| Compound | Space group | Case | Method | Remark | Result |
|---|---|---|---|---|---|
| La3 Ni4 | Cmcm | - | r2SCAN meta-GGA | - | reflectivity at 450 nm 54 %; reflectivity at 550 nm 56 %; reflectivity at 633 nm 57 %; reflectivity at 650 nm 57 % |
| Au1 Cu1 Ga2 La1 | P4/nmm | - | r2SCAN meta-GGA | - | lattice parameter a 4.355 angstrom; c 10.25 angstrom; theoretical density 9.206 g/cm3; average nearest-neighbor distance ⟨d_NN⟩ 2.649 angstrom; shortest Cu–neighbor distance in the first coordination shell 2.412 angstrom; largest Cu–ligand distance in the first coordination shell 2.499 angstrom |
| Ni1 Si1 Zn2 | P6_3/mmc | - | r2SCAN meta-GGA | - | theoretical density 6.890 g/cm3; average nearest-neighbor distance ⟨d_NN⟩ 2.412 angstrom; lattice parameter a 3.953 angstrom; c 7.750 angstrom; average Zn-site bond length (11 nearest neighbors) 2.619 angstrom |
| F7 Sr1 Ta1 | P2_1/m | F self-interstitial | HSE06 hybrid DFT | further charges may be stable | E(+1/0) - E_VBM 0.80 eV; E_CBM - E(+1/0) 7.04 eV; E(0/-1) - E_VBM 1.91 eV; E_CBM - E(0/-1) 5.94 eV |